DFT results

formula  symmetry  functional  result
RuAl₂  I4/mmm, tetragonal  PET-MAD-S 1.6 (machine-learned potential)  unit cell volume 82.55 Å³; number of formula units Z 2
Rb₂AgFeBr₆  I4/m, tetragonal  r2SCAN+rVV10  unit cell volume (20 atoms) 594.0 Å³; volume per atom 29.70 Å³
Al₄Sb₃As  R3̄m, rhombohedral  DFT-LDA  unit cell volume (hexagonal axes) 512.8 Å³; number of formula units Z 3
NbTiMo₂Si₈  Pm, monoclinic  PET-OMAD-S (machine-learned potential)  unit cell volume 166.6 Å³; number of atoms in the cell 12
LaLuMgHfO₆  P2₁, monoclinic  r²SCAN  unit cell volume 249.2 Å³; number of formula units Z 2
CdSO₄  Cmcm, orthorhombic  HSE  unit cell volume 322.6 Å³; number of atoms in the cell 24
BaSrGa₄O₈  P3̄1m, trigonal  HSE  unit cell volume 204.6 Å³; number of formula units Z 1; volume per atom 14.62 Å³
SrLaAu₂P₂  P3̄m1, trigonal  PET-OMAD-S (machine-learned potential)  unit cell volume (6 atoms) 133.3 Å³
CuGe  P6₃/mmc, hexagonal  r²SCAN  unit cell volume 61.00 Å³; number of atoms in the cell 4; volume per atom 15.25 Å³
AgAlIBr₃  P1, triclinic  PET-MAD-S 1.6 (machine-learned potential)  unit cell volume 212.4 Å³; number of atoms in the cell 6
ThRhSb  P63mc  r²SCAN  unit cell volume 142.6 Å³; number of formula units Z 2
NbV2O6  P1  r2SCAN+U  unit cell volume (Z = 1) 103.0 Å³
Ba₂ZnP₂  Ibam, orthorhombic  HSE  unit cell volume (Z = 4) 572.2 Å³; volume per atom 28.61 Å³
Ru₃Ir₃Co  R3m, rhombohedral  PET-OMat-S (machine-learned potential)  unit cell volume (hexagonal axes, 21 atoms) 288.9 Å³
LaIrH₆  R3̄m, rhombohedral  r2SCANh  unit cell volume (hexagonal axes, 24 atoms) 224.9 Å³
Ga₅P₄Bi  R3m, rhombohedral  r²SCAN  unit cell volume (hexagonal axes) 669.2 Å³; number of formula units Z 3
K₃LiCu₂F₉  P3̄m1, trigonal  r²SCAN  unit cell volume 186.8 Å³; number of formula units Z 1; volume per atom 12.45 Å³
Rb₂TlBi₃  P3̄m1, trigonal  r2SCAN+rVV10  unit cell volume (12 atoms) 493.1 Å³
Pb₄TeSe₃  Pm3̄m, cubic  r²SCAN  unit cell volume 247.7 Å³; number of formula units Z 1; volume per atom 30.97 Å³
MgNi₂Pd₂Ag₄  Immm, orthorhombic  EAM (force field)  unit cell volume (Z = 2) 286.2 Å³
BaAtF  P4/nmm  r2SCAN+rVV10  unit cell volume 181.0 Å³; number of formula units Z 2; volume per atom 30.17 Å³
Zr₄Co  Ibam, orthorhombic  MACE-MPA-0 (machine-learned potential)  unit cell volume 410.6 Å³; number of formula units Z 4; volume per atom 20.53 Å³
Mo2Se3Te  P-6m2  PET-OMAD-S+D3(BJ) (machine-learned potential)  unit cell volume 235.8 Å³; number of formula units Z 2
CaPbSn₂O₆  Pmm2, orthorhombic  GGA-PBEsol  unit cell volume 135.1 Å³; number of formula units Z 1
zinc-blende CdSe  -  PET-OMat-S+D3(BJ) (machine-learned potential)  unit cell volume (Z = 4) 229.6 Å³; volume per atom 28.70 Å³
AgRuGa  Pmmm, orthorhombic  r²SCAN  unit cell volume 54.37 Å³; number of formula units Z 1
GdScS₃  Pnma, orthorhombic  PBE+D3  unit cell volume 416.2 Å³; number of atoms in the cell 20; volume per atom 20.81 Å³
ScRh(BO₃)₂  R3̄, rhombohedral  r2SCAN+rVV10  unit cell volume (hexagonal axes) 284.1 Å³; number of formula units Z 3; volume per atom 9.470 Å³
Hf₂RuB₂  P4/mbm, tetragonal  r²SCAN  unit cell volume 127.4 Å³; number of atoms in the cell 10
Pd₃PtBi₂  Immm, orthorhombic  r²SCAN  unit cell volume 230.8 Å³; number of formula units Z 2
Bi₄SnSiO₁₀  Cm, monoclinic  r²SCAN  unit cell volume 481.9 Å³; number of formula units Z 2
MnP-type PdGe  Pnma, orthorhombic  optPBE-vdW  unit cell volume (8 atoms) 134.7 Å³